First-principles data

PBEsol+DMFT predicts that RhRuSr₂Si₂ (space group P4̄m2, No. 115) has a Sommerfeld coefficient γ of 7.542 mJ/(mol K²).